When Rb4MgCdPb2 in #12 (at a temperature of 300 K) is calculated with r²SCAN, the lattice thermal conductivity is 0.50 W/(m K), the isotopically pure lattice thermal conductivity is 0.50 W/(m K), the lattice thermal conductivity in 100 nm grains is 0.42 W/(m K), the lattice thermal diffusivity is 0.53 mm²/s, the isochoric heat capacity is 0.94 MJ/(m³ K) and the heat capacity weighted anharmonic linewidth percent of frequency is 3.6. We ran r²SCAN+rVV10 on Sr2ZnSbN in #11 (at a temperature of 300 K) and found that its lattice thermal conductivity (a) is 2.9 W/(m K), its lattice thermal conductivity (b) is 4.2 W/(m K) and its lattice thermal conductivity (c) is 2.1 W/(m K). When L12 CoPt3 (at a temperature of 600 K) is calculated with r²SCAN (remark: metallic, and in good metals electrons carry most of the heat; by PBEsol, their part is 95 W/(m K) at 300 K; the lattice part leaves out scattering by electrons, so may be too high), the lattice thermal conductivity is 2.8 W/(m K), the isotopically pure lattice thermal conductivity is 2.8 W/(m K), the lattice thermal conductivity in 100 nm grains is 2.2 W/(m K), the lattice thermal diffusivity is 0.98 mm²/s, the isochoric heat capacity is 2.83 MJ/(m³ K) and the heat capacity weighted anharmonic linewidth percent of frequency is 3.9. We ran r²SCAN+rVV10 on Sr4BiAsO in #107 (at a temperature of 300 K) and found that its lattice thermal conductivity is 1.9 W/(m K), its isotopically pure lattice thermal conductivity is 1.9 W/(m K), its lattice thermal conductivity in 100 nm grains is 1.4 W/(m K), its lattice thermal diffusivity is 1.4 mm²/s, its isochoric heat capacity is 1.34 MJ/(m³ K) and its heat capacity weighted anharmonic linewidth percent of frequency is 2.9. We ran r²SCAN on Lu3(SeO3)4F in P63 (at 600 K) and found that its lattice thermal conductivity is 0.81 W/(m K), its isotopically pure lattice thermal conductivity is 0.81 W/(m K), its lattice thermal conductivity in 100 nm grains is 0.78 W/(m K), its lattice thermal diffusivity is 0.32 mm²/s, its isochoric heat capacity is 2.55 MJ/(m³ K) and its heat capacity weighted anharmonic linewidth percent of frequency is 7.1. We ran r²SCAN on terbium monosulfide in #225 (at a temperature of 300 K) (remark: metallic, and in good metals electrons carry most of the heat; the lattice part leaves out scattering by electrons, so may be too high) and found that its lattice thermal conductivity is 58 W/(m K), its isotopically pure lattice thermal conductivity is 58 W/(m K), its lattice thermal conductivity in 100 nm grains is 14 W/(m K), its lattice thermal diffusivity is 32 mm²/s, its isochoric heat capacity is 1.80 MJ/(m³ K) and its heat capacity weighted anharmonic linewidth percent of frequency is 0.48. When ilmenite-type ZnSnO3 in R-3 (at 600 K) is calculated with r²SCAN, the lattice thermal conductivity is 3.4 W/(m K), the isotopically pure lattice thermal conductivity is 3.4 W/(m K), the lattice thermal conductivity in 100 nm grains is 2.7 W/(m K), the lattice thermal diffusivity is 1.0 mm²/s, the isochoric heat capacity is 3.39 MJ/(m³ K) and the heat capacity weighted anharmonic linewidth percent of frequency is 5.1. When MnFe2Sb2(PO4)6 in #148 (at a temperature of 300 K) is calculated with r²SCAN+U, the lattice thermal conductivity (a) is 1.2 W/(m K), the lattice thermal conductivity (b) is 1.2 W/(m K) and the lattice thermal conductivity (c) is 1.2 W/(m K). When ZnMnAl4Se8 in C2 (at 600 K) is calculated with r²SCAN, the lattice thermal conductivity is 3.2 W/(m K), the isotopically pure lattice thermal conductivity is 3.3 W/(m K), the lattice thermal conductivity in 100 nm grains is 2.1 W/(m K), the lattice thermal diffusivity is 2.0 mm²/s, the isochoric heat capacity is 1.64 MJ/(m³ K) and the heat capacity weighted anharmonic linewidth percent of frequency is 1.9. When Ba2ZnS2F2 in #115 (at a temperature of 300 K) is calculated with r²SCAN, the lattice thermal conductivity is 3.6 W/(m K), the isotopically pure lattice thermal conductivity is 3.6 W/(m K), the lattice thermal conductivity in 100 nm grains is 2.5 W/(m K), the lattice thermal diffusivity is 2.0 mm²/s, the isochoric heat capacity is 1.79 MJ/(m³ K) and the heat capacity weighted anharmonic linewidth percent of frequency is 2.4. When arsenopyrite-type RuSbTe (at a temperature of 300 K) is calculated with r²SCAN, the lattice thermal conductivity (a) is 18 W/(m K), the lattice thermal conductivity (b) is 18 W/(m K) and the lattice thermal conductivity (c) is 18 W/(m K). We ran r²SCAN on Mg3ZnO4 in Cm (at 600 K) and found that its lattice thermal conductivity (a) is 15 W/(m K), its lattice thermal conductivity (b) is 19 W/(m K) and its lattice thermal conductivity (c) is 14 W/(m K). We ran r²SCAN on MnGa2SeS3 in #1 (at a temperature of 300 K) and found that its lattice thermal conductivity (a) is 7.8 W/(m K), its lattice thermal conductivity (b) is 8.0 W/(m K) and its lattice thermal conductivity (c) is 10 W/(m K). When BiInS3 in P21/m (at 300 K) is calculated with r²SCAN+rVV10, the lattice thermal conductivity (a) is 1.3 W/(m K), the lattice thermal conductivity (b) is 2.4 W/(m K) and the lattice thermal conductivity (c) is 1.6 W/(m K). When BaAl4As2O12 in #87 (at a temperature of 300 K) is calculated with r²SCAN, the lattice thermal conductivity (a) is 11 W/(m K), the lattice thermal conductivity (b) is 11 W/(m K) and the lattice thermal conductivity (c) is 15 W/(m K). When CaMn2PN in #63 (at a temperature of 600 K) is calculated with r²SCAN, the lattice thermal conductivity is 5.3 W/(m K), the isotopically pure lattice thermal conductivity is 5.3 W/(m K), the lattice thermal conductivity in 100 nm grains is 4.1 W/(m K), the lattice thermal diffusivity is 1.9 mm²/s, the isochoric heat capacity is 2.73 MJ/(m³ K) and the heat capacity weighted anharmonic linewidth percent of frequency is 2.4.